First-principles data

HLE17 run on Ga₂Fe₆N (space group P4/mmm, No. 123) finished: density of states within about 0.2 eV of the Fermi level = 0.598 states/eV per atom, spin polarisation near the Fermi level = -56.25 %, largest spin moment on one atom = 2.609 μB
HSE run on InZnPtBa (space group R3m, No. 160), under uniaxial strain of +1.5% in the [0001] direction finished: density of states within about 0.2 eV of the Fermi level = 0.432 states/eV per atom, mean Fermi velocity = 5.398 10⁵ m/s
r²SCAN run on Au5Sn (space group R32), +0.75% uniaxial strain along [0001] finished: density of states within about 0.2 eV of the Fermi level = 0.262 states/eV per atom
r2SCAN+SOC run on AlTa₂C MAX phase (space group P6₃/mmc, No. 194), under 5 GPa pressure finished: density of states within about 0.2 eV of the Fermi level = 0.317 states/eV per atom
LDA run on AgCo (space group R3̄m, No. 166) finished: density of states within about 0.2 eV of the Fermi level = 1.228 states/eV per atom, mean Fermi velocity = 3.044 10⁵ m/s, spin polarisation near the Fermi level = -75.13 %, largest spin moment on one atom = 1.712 μB, magnetocrystalline anisotropy (positive for an easy axis) = -0.109 meV/atom, magnetocrystalline anisotropy per volume (positive for an easy axis) = -1.272 MJ/m³
LDA run on B11 AgTi finished: density of states within about 0.2 eV of the Fermi level = 0.524 states/eV per atom
optB88-vdW run on Ni₃Ta (space group R3̄m, No. 166), (0001) surface plane, 19.2-Å-thick slab finished: density of states within about 0.2 eV of the Fermi level = 0.422 states/eV per atom
HSE run on Pt₂BaAs (space group I4̄2d, No. 122) finished: density of states within about 0.2 eV of the Fermi level = 0.170 states/eV per atom
r2SCAN+rVV10 run on CuNi₂Zr (space group I4/mmm, No. 139), (100) surface plane, 3.8-Å-thick slab finished: density of states within about 0.2 eV of the Fermi level = 1.045 states/eV per atom
AM05+SOC run on AuNiAg₄ (space group P4/mmm, No. 123), lattice fixed to that of Rh₄NiAu finished: density of states within about 0.2 eV of the Fermi level = 0.395 states/eV per atom
BEEF-vdW run on InB₃N₃As (space group P3m1, No. 156) finished: density of states within about 0.2 eV of the Fermi level = 0.175 states/eV per atom
vdW-DF3-opt2 run on SnZnY (space group P6₃/mmc, No. 194), under biaxial strain of +1% in the (0001) plane, other dimensions fixed finished: density of states within about 0.2 eV of the Fermi level = 0.514 states/eV per atom